{"compound": "Ge2SnS3", "space_group": "P-3m1", "method": "DFT-LDA", "lowest optical phonon frequency at Γ (imaginary shown as negative) [cm⁻¹]": -38.98}
{"compound": "chalcopyrite CdSnSb2", "method": "r2SCAN+rVV10", "Fermi-level density of states g(E_F) in the presence of SOC [per eV per atom]": 0.001}
{"compound": "Na6CuF8", "space_group": "I4/mmm", "method": "r2SCAN+U", "principal EFG component V_zz at the Cu site [×10²¹ V/m²]": 29.9, "electric field gradient asymmetry η at the copper nucleus": 0.00, "magnitude of C_Q(Cu) [MHz]": 159, "highest pure quadrupole resonance frequency of copper [MHz]": 79.5}
{"compound": "hexagonal Y(OH)3", "system": "fluorine substitutional on oxygen (FO), under the most favorable growth conditions for the defect", "method": "r2SCAN with HSE06 band edges", "formation energy at the VBM for charge state +1 [eV]": -2.00, "formation energy at the VBM for charge state -1 [eV]": 5.06}
{"compound": "Ba2HOAt", "space_group": "C2/m", "system": "for T = 600 K", "method": "r2SCAN+rVV10", "cubic-to-harmonic force ratio in percent at classical thermal displacements": 28, "four-phonon percentage of the total scattering rate of heat-carrying phonons": 21, "percentage of lattice thermal conductivity from wave-like tunnelling": 18}
{"compound": "C16H17N3O3", "space_group": "P-1", "method": "r2SCAN+rVV10", "E_hull [meV atom⁻¹]": 318, "atomization energy per atom [eV atom⁻¹]": 4.83, "density [g/cm3]": 1.37}
{"compound": "ordered Ag2Te0.5Se2.5", "space_group": "Pm", "method": "r2SCAN+rVV10", "magnetic moment [μB per atom]": 0.00}
{"compound": "Cu6Sn", "space_group": "P21/m", "method": "r2SCAN meta-GGA", "formation enthalpy [eV atom⁻¹]": 0.02}